Computed values

1. LiSb4Te7 (space group P-3m1): r2SCAN+rVV10 ωp (E ∥ a) 1.96 eV, ħω_p,b 1.96 eV, c-axis plasma frequency 1.00 eV, ħω_p (largest principal component) 1.96 eV
2. InS4Sn2 (space group No. 12): r2SCAN+rVV10 ωp (E ∥ a) 1.94 eV, ħω_p,b 3.20 eV, c-axis plasma frequency 1.74 eV, ħω_p (largest principal component) 3.20 eV